First-principles data

crystal	space group	theory	unscreened plasma energy of free electrons [eV]	least unscreened plasma energy over polarisations [eV]	lowest plasmon [eV]	width of clear window above plasmon [eV]	sunlight absorbed by an opaque piece [%]	daylight through a 10 nm film [%]
rhombohedral In3Bi3S8	R-3m	r²SCAN+rVV10	2.91	2.35	1.03	0.00	70	60